GdCCl (No. 12) by r²SCAN+rVV10 → magnetic moment per atom 0.0 Bohr magnetons per atom
Ba$_{2}$MgSn (No. 225) by DFT-r2SCAN → ε′(633 nm) 2.8, Im(ε) at 633 nm 23
C$_{2}$H$_{13}$B$_{11}$KNO (No. 12), 300 K by r²SCAN+rVV10 → median speed of heat-carrying phonons 2.2 km/s
RbNaPoCl$_{6}$ (No. 149) by r²SCAN+rVV10 → number of 4p electrons per rubidium atom in filled states 6.0, occupied Rb 4p band center relative to the valence band maximum -8.34 eV, number of 6p electrons per polonium atom in filled states 2.4, number of 3p electrons per chlorine atom in filled states 5.5, occupied Cl 3p band center relative to the valence band maximum -1.12 eV